First-principles data

formula; space group; method; remark; result
Ba2EuWO6; R-3; r²SCAN; -; "energy above hull 0.0 meV/atom; cohesive energy 6.14 eV/atom; states at Fermi level 0.20 per eV per atom; unenhanced Sommerfeld coefficient 4.7 mJ/(mol K²); density 7.54 g/cm³; formation energy with spin-orbit coupling -3.012 eV/atom"
BaLuHO2; P3_221; a learned potential, harmonic, on a structure that the potential relaxed and DFT didn't; -; "ratio of the lowest phonon gap's upper edge to its lower (1 if there is no gap) by a learned potential 1.37; zero-point energy by a learned potential 67.9 meV per atom; vibrational entropy at 298 K by a learned potential 126.5 J/(mol K)"
amorphous Ge85Si10La5 oxide; -; r2SCAN+rVV10; a learned potential made the glass; "vibrational entropy at 300 K 2.29 k_B per atom; zero-point energy 80.5 meV/atom"
Y2CoPt3Si4; P-4m2; r²SCAN; -; "energy above hull 0.0 meV/atom; cohesive energy 5.94 eV/atom; states at Fermi level 0.38 per eV per atom; unenhanced Sommerfeld coefficient 9.0 mJ/(mol K²); density 9.32 g/cm³; formation energy with spin-orbit coupling -1.074 eV/atom"